Simulation summary

Crystal & Space group & System & Theory & Remark & Result \\
\hline
monoclinic BiPO₄ & P2₁/m & missing O atom, site 4f at 0.17 0.58 0.21 & DD-RSH-CAM & further charges may be stable & transition level (2+/0) above E_v 3.95 eV; transition level (2+/0) below E_c 2.61 eV \\
orthorhombic GaVTi₆ & Amm2 & - & r²SCAN & - & principal EFG component V_zz at the V site -2.46 ×10²¹ V/m²; η_Q(V) 0.50; magnitude of the V quadrupole coupling constant 3.10 MHz; highest nuclear quadrupole resonance frequency of vanadium 0.647 MHz; principal EFG component V_zz at the Ga site -1.03 ×10²¹ V/m²; η_Q(Ga) 0.72 \\
cubic In₂Sc₆CN & Fm-3m & - & r²SCAN & - & cell volume per atom 18.2 A^3/atom \\
trigonal RuFeV & P-3m1 & - & r²SCAN & - & N(E_F) 0.53 per eV per atom \\
Pd5AuIn3 & P63/mcm & - & r²SCAN & - & Re ε_r at 633 nm wavelength -7.4; ε_2 at 633 nm 10 \\
NbN(100) [Fm-3m] on top of HfIr₃(100) [Pm-3m] & - & - & r²SCAN+rVV10 & - & ideal work of separation (W_sep) 3.95 J m-2; smallest cross-interface atomic separation 2.19 angstrom; contact potential difference Φ(NbN) − Φ(HfIr₃) -1.87 eV \\
monoclinic AuRb₄I₂Cl & P2/m & - & HSE06 & - & calculated smallest direct gap 3.96 eV; calculated energy gap including spin-orbit interaction 3.89 eV; calculated minimum direct band gap with spin-orbit coupling 3.89 eV \\
CsTmSiS4 & P212121 & at 600 K & r²SCAN+rVV10 & - & third-order anharmonic force in classically sampled thermal configurations as a percent of the harmonic force 24; percent of heat-carrying phonon scattering due to four-phonon processes 18; percentage contribution of tunneling to thermal conductivity 27 \\